DFT results

r²SCAN+rVV10 predicts that the Mg₄MnPd₅(110) surface in P4/mmm, #123 (d_slab = 8.5 Å) (remark: not the ground state; doubtful) has an electronic density of states near the Fermi level (within about 0.2 eV) of 0.370 states/eV per atom.

GGA-PBEsol gives Mg₂ZrTiO₆ in R3, #146 (ε_biax = +1.2% in the (11-20) plane) an atomic volume of 10.9 A^3/atom.

r²SCAN predicts that pyrite-type CdS₂ in Pa-3, #205 has a Pugh's ratio B/G of 2.54, a longitudinal sound velocity of 4.72 km s⁻¹, a transverse sound velocity of 2.40 km s⁻¹, an average sound speed v_avg of 2.69 km s⁻¹, a θD of 289 K and a minimal lattice thermal conductivity (k_min) of 0.69 W m-1 K-1.

r²SCAN with HSE06 band edges predicts that a silicon dopant on a nitrogen site (SiN) in BeCN₂ in I-42d, #122 has an unpaired electron number in the q = +3 state of 0.00, an unpaired electron number in the q = +2 state of 1, an unpaired electron number in the q = +1 state of 0.00, an unpaired electron number in the q = 0 state of 1 and an unpaired electron number in the q = -1 state of 0.00.

WC gives PdPt₇Sn in Imm2, #44 (remark: doubtful: it includes the strain energy of another functional's geometry) an E_f of -0.16 eV per atom.

r²SCAN gives Sr₂Ni₃GaGe₄ in P-4m2, #115 a L* value of 75, an a* of 3, a CIELAB b* of 13 and a CIELAB chroma of 14.

r²SCAN gives PtCu₅Al₂ in Pbam, #55 a Pt 5d contribution to N(EF) in states per eV per Pt atom of 0.30, a Cu 3d contribution to N(EF) in states per eV per Cu atom of 0.11 and an Al 3p contribution to N(EF) in states per eV per Al atom of 0.50.

r²SCAN predicts that Ta₅GaGe₂ in I4/mcm, #140 has a Ta 5d contribution to N(EF) in states per eV per Ta atom of 0.87, a Ga 4s contribution to N(EF) in states per eV per Ga atom of 0.010, a Ga 4p contribution to N(EF) in states per eV per Ga atom of 0.13, a Ge 4s contribution to N(EF) in states per eV per Ge atom of 0.018 and a Ge 4p contribution to N(EF) in states per eV per Ge atom of 0.11.

r²SCAN+rVV10 shifted to the HSE06 gap gives KLi₂AcCl₆ in R3, #146 a real part of the refractive index at 589 nm with the electric field perpendicular to c of 1.79 and a refractive index at 589 nm for light polarized along c of 1.77.

r²SCAN+U gives the double perovskite bismuth nickel manganese oxide(010) surface in P2₁/c, #14 (terminated by O over O and Bi) a computed band gap energy at the crystal face of 0.29 eV.

vdW-DF-C09 gives Bi2OS2 in P4/nmm (+3% biaxial strain in the (001) plane) a lowest zone-center optical phonon frequency (negative if imaginary) of 13.73 cm-1.

r²SCAN+rVV10 and r²SCAN gives RuBi4Br2 in C2/m a strongest infrared line wavenumber of 184 cm-1, a highest infrared intensity among the vibrational modes of 672 km/mol, a summed IR intensity ΣI_IR of 1346 km/mol and a highest polar LO phonon frequency of 219 cm-1.

r²SCAN gives PbSb2O6-type CaSb2O6 in P-31m a band gap pressure coefficient of 38.9 meV/GPa, a computed band gap volume deformation potential of -3.77 eV, a computed dE_g^dir/d ln V of -2.77 eV and a bulk modulus −V(∂P/∂V) of 96.9 GPa.

r²SCAN predicts that TiCu₄ZnAl₂ in P4/mmm, #123 has a hyperbolic bandwidth of 0.00 eV and a ⟨ε2^inter⟩ (800–2500 nm) of 36.

PET-OMAD-S (machine-learned potential) predicts that Mg3PBr3 in Pm-3m has a shear modulus (VRH average) of 35.76 GPa, an E_VRH of 86.94 GPa, an elastic modulus C11 of 103.2 GPa, an elastic modulus C12 of 24.85 GPa, an elastic modulus C44 of 33.65 GPa and a νH of 0.216.

DD-RSH-CAM predicts that K2RbBiF6 in R3 (+3% biaxial strain in the (11-20) plane) has a computed energy gap of 9.45 eV.

r²SCAN with HSE06 band edges predicts that a chromium dopant on a gallium site (CrGa) in CuPt-ordered InGaP₂ in R3m, #160 (at the allowed chemical potentials that minimize its formation energy) has a defect formation energy at the valence band maximum (q = +1) of 1.19 eV, a defect formation energy at the valence band maximum (q = 0) of 1.29 eV, a defect formation energy at the valence band maximum (q = -1) of 2.16 eV and a defect formation energy at the valence band maximum (q = -2) of 3.90 eV.

r²SCAN predicts that Cr₂NiPt₆ in Fmmm, #69 has a Bader volume averaged over Cr sites of 9.2 Å^3, a Bader volume averaged over Ni sites of 10.2 Å^3 and a Bader volume averaged over Pt sites of 16.7 Å^3.

DFT-LDA gives AlGeTe₃ in P-31m, #162 a computed min. direct gap of 1.005 eV.

r²SCAN gives PbIr₄S₈ in C2, #5 an Ir–S nearest-neighbor distance of 2.31 Å and a Pb–S nearest-neighbor distance of 2.91 Å.

r²SCAN gives Rb₂NiCo₂S₄ in Fmmm, #69 an AFM ordering temperature (TN) of 38 K, a mean-field critical temperature of 165 K, a Curie–Weiss temperature of 148 K, an energy width of the spin-wave spectrum of 150 meV and a fastest spin-wave speed of 9.5 km s⁻¹.

HSE06 with spin–orbit coupling predicts that electrons in In(NO₃)₃ (indium(III) nitrate) in Cc, #9 (remark: The electrons are so heavy that they may hop rather than move in bands, which the calculation assumes) has a thermopower at 900 K for a doping level of 1e+18 cm⁻³ of -817 μV/K, a thermopower at 900 K for a doping level of 1e+19 cm⁻³ of -618 μV/K, a thermopower at 900 K for a doping level of 1e+20 cm⁻³ of -420 μV/K and a thermopower at 900 K for a doping level of 1e+21 cm⁻³ of -218 μV/K.

r²SCAN+U shifted to the HSE06 gap gives FeSnWO6 in C2/c a refractive index at 589 nm for light polarized along c of 2.46, an index of refraction for 589 nm light polarized perpendicular to the bc-plane of 2.47 and a refractive index at 589 nm for light polarized along b of 2.89.

r²SCAN+rVV10 predicts that SnO₂(100) (P4₂/mnm)/CuInSe₂(110) (I-42d) has an interfacial work of separation of 0.691 J m⁻², a shortest nearest-neighbour distance across the interface of 2.00 Å and a dipole potential step across the interface of 1.18 eV.